Crystal	Space group	Theory	Remark	Result
Hf₄Mn	I4/m, No. 87	DFT-PBEsol	-	volume of the unit cell 190.0 Å³; number of formula units Z 2
Co5O9	Immm	DFT-r2SCAN	-	unit-cell volume 251.2 Å³; number of atoms in the cell 28
Hf2MoPtSi2	Pmn21	r2SCAN+rVV10	-	cell volume V (12 atoms) 194.5 Å³
CaPd2Si2	I4/mmm	DFT-r2SCAN	-	conventional cell volume 173.9 Å³; number of formula units Z 2
Br₃CsIn	P3̄m1, No. 164	r2SCAN+rVV10	-	cell volume V 418.0 Å³; number of atoms in the cell 10
ThSi	Pnma	r2SCAN+D4	-	cell volume 193.2 Å³; number of formula units Z 4
BiPtTe	P3m1, No. 156	r2SCAN+rVV10	-	unit-cell volume (Z = 1) 77.43 Å³
BiO₂Y₂	I4/mmm, No. 139	DFT-PBEsol	-	cell volume V (Z = 2) 196.5 Å³
PbCdHgZn3Se6	Cm	PET-MAD-S 1.6 (machine-learned potential)	-	unit cell volume 628.2 Å³; number of formula units Z 2
AgInSe2	Fdd2	DFT-r2SCAN	-	unit cell volume (Z = 8) 898.3 Å³
OPbTi₃	Pm3̄m, No. 221	DFT-r2SCAN	doubtful	unit cell volume 77.38 Å³; number of formula units Z 1
GeS	P2₁/m, No. 11	r2SCAN+D3(BJ)	-	cell volume V (4 atoms) 95.89 Å³
ordered Hf₀.₅Ti₀.₅C	R3̄m, No. 166	PET-OMAD-S (machine-learned potential)	-	cell volume V (hexagonal axes, 12 atoms) 133.1 Å³
AlGeHf₂Si	Cm, No. 8	r2SCAN+SOC	-	volume of the conventional unit cell (10 atoms) 170.9 Å³
Ag₃BiSe₄	Amm2, No. 38	MACE-MPA-0 (machine-learned potential)	-	cell volume 436.9 Å³; number of formula units Z 2
honeycomb layered Co₂Na₃O₆Sb	-	DFT-r2SCAN	-	unit cell volume 264.5 Å³; number of atoms in the cell 24
AlTe	Fmm2, No. 42	r2SCAN+rVV10	-	unit cell volume (16 atoms) 507.5 Å³
GeO₈Si₃	C2, No. 5	PET-OMAD-S (machine-learned potential)	-	volume of the unit cell 352.6 Å³; number of formula units Z 2
ordered CuVSe₁.₅S₁.₅	Pm, No. 6	rev-vdW-DF2	-	volume of the unit cell (10 atoms) 178.6 Å³
rock-salt BrRb	Fm3̄m, No. 225	DFT (LDA)	-	cell volume (Z = 4) 295.9 Å³
Cd6S5Te	C2	PET-OMat-S+D3(BJ) (machine-learned potential)	-	cell volume V (Z = 2) 638.5 Å³; volume per atom 26.60 Å³
PPbF7	P-1	optPBE-vdW	-	volume of the unit cell 233.0 Å³; number of formula units Z 2; volume per atom 12.94 Å³
AgAuCs₂Te₂	P6̄m2, No. 187	PET-MAD-S 1.6 (machine-learned potential)	-	cell volume V (6 atoms) 222.8 Å³; volume per atom 37.14 Å³
tetragonal BaO₃Ti	-	DFT (LDA)	-	unit cell volume 61.48 Å³; number of formula units Z 1